Calculated properties

Within DFT (r2SCAN), RePbO4Cl [Pmn21] is found to have a stiffness matrix element C11 of 60.8 GPa, a stiffness matrix element C12 of 18.1 GPa, a stiffness matrix element C13 of 11.6 GPa, a stiffness matrix element C22 of 61.9 GPa, a stiffness matrix element C23 of 16.3 GPa and a stiffness matrix element C33 of 26.8 GPa.
ZrCuKTe2S [Cmcm] was studied in r2SCAN+rVV10, where its average Bader volume per K atom equals 20.5 Å3, its average Bader volume per Cu atom equals 13.8 Å3, its average Bader volume per Zr atom equals 14.2 Å3, its average Bader volume per Te atom equals 39.6 Å3 and its average Bader volume per S atom equals 26.1 Å3.
Fe6Mn3Ni14Si7O40 [Cm] was studied in DFT (r2SCAN), where its net spin moment equals 0.60 Bohr magnetons per atom.
Ag2SiS2Te [Imm2] was studied in DFT (PBEsol), where its bulk modulus K equals 61 GPa.
Within DFT (r2SCAN), IrCa2N2 [I4/mmm] is found to have a mean atomic volume of 16.1 Å^3/atom.
CdAg2SiTeS3 [Cm] was studied in DFT (r2SCAN) (remark: signs depend on the cell's orientation), where its electro-optic tensor element r62 equals -0.63 pm/V, its electro-optic tensor element r23 equals 0.61 pm/V, its electro-optic tensor element r33 equals -0.49 pm/V and its electro-optic tensor element r21 equals 0.26 pm/V.
Cr3Mn2KTe8 [C2/m] was studied in r2SCAN+rVV10, where its D(EF) with spin-orbit interaction equals 0.36 per eV per atom.
Within hybrid DFT (HSE06), Al vacancy in Cu2InAlS4 [I-4] is found to have an E(0/-) - E_VBM of 0.52 eV, an E_CBM - E(0/-) of 1.54 eV, an E(-/2-) - E_VBM of 1.02 eV, an E_CBM - E(-/2-) of 1.05 eV, an E(2-/3-) - E_VBM of 1.45 eV and an E_CBM - E(2-/3-) of 0.62 eV.
double perovskite ReNiSr2O6 was studied in r2SCAN+U, where its logarithmic volume derivative of the magnetic moment equals 0.00 and its bulk modulus equals 156 GPa.
Co_Sr in Sr3BN3 [P4/mmm] (Wyckoff site 1a, x = 0, y = 0, z = 0) was studied in hybrid DFT (HSE06), where its E(2+/0) - E_VBM equals 0.06 eV, its E_CBM - E(2+/0) equals 1.27 eV, its E(0/-) - E_VBM equals 1.16 eV and its E_CBM - E(0/-) equals 0.16 eV.
Al3Ni3Co [Imm2] was studied in r2SCAN+rVV10, where its density of states within about 0.2 eV of the Fermi energy equals 0.605 states/eV per atom, its spin polarisation in the vicinity of the Fermi level equals -24.68 % and its maximum local spin moment equals 1.629 μB.
Within DFT (r2SCAN), ScAgF5 [Immm] is found to have a VB1–VB2 splitting in the spin channel of the VBM of 0.25 eV.
Within r2SCAN+rVV10 with HSE06 band edges, V_S in Cd3Hg2SeS4 [I-4m2] (4f site at (0, 0.5, 0.65)) (remark: further charges may be stable) is found to have an E(2+/0) - E_VBM of 0.45 eV and an E_CBM - E(2+/0) of 0.59 eV.
rhombohedral BiAlO3 [R3c] was studied in DFT (r2SCAN), where its mean atomic volume equals 11.1 Å^3/atom.
Within hybrid DFT (HSE06), Na7Y2P7O24 [P2/c] is found to have a calculated band-gap energy of 6.75 eV.
Within DFT (r2SCAN), V3TiC2As2 [P3m1] is found to have a bare plasma frequency ωpl of 3.14 eV, a root-mean-square Fermi velocity of 3.86 ×10⁵ m/s, a ρ0λ product of 20.2 ×10⁻¹⁶ Ω m², a minimum plasma frequency of 3.06 eV, a ħω_p (max) of 3.29 eV and an electrical resistivity times electron mean free path (ρ·λ) for transport along the best axis of 18.7 ×10⁻¹⁶ Ω m².
Within r2SCAN+U, V4NiCdMg2Cu2O16 [C2/m] is found to have a calculated minimum direct band gap of 1.03 eV.
CuPt6Pd [Fm-3m] was studied in DFT (r2SCAN), where its theoretical density equals 18.80 g/cc, its energy relative to competing phases equals 2 meV/atom, its crystal binding energy relative to isolated atoms equals 5.32 eV/atom and its N(EF) equals 1.18 per eV per atom.
Within hybrid DFT (HSE06), a (010)-oriented Zn4Au3Mg surface [C2/m] (d_slab = 7.3 Å) (remark: doubtful) is found to have a density of states within about 0.2 eV of the Fermi energy of 0.275 states/eV per atom.
Within hybrid DFT (HSE06), Ca2Ga2O5 [Pbca] is found to have a calculated band-gap energy of 4.91 eV.
Within DFT (PBEsol), PtBaCs2O4 [I-4m2] is found to have a lowest optical-branch frequency at the BZ center (negative for an imaginary mode) of -65.63 cm⁻¹.
Within DFT (r2SCAN), VMoCo6 [P4/mmm] is found to have a magnitude of e²qQ/h at the Mo site of 0.091 MHz and a frequency of the uppermost Mo NQR line of 0.027 MHz.
TiRbO2 [R-3m] was studied in DFT (r2SCAN), where its theoretical density equals 4.99 g/cc, its energy relative to competing phases equals 179 meV/atom and its crystal binding energy relative to isolated atoms equals 5.27 eV/atom.
Rh2CrV [P4/mmm] was studied in DFT (r2SCAN), where its ε1 at 633 nm equals -9.1 and its imaginary dielectric function ε2(633 nm) equals 42.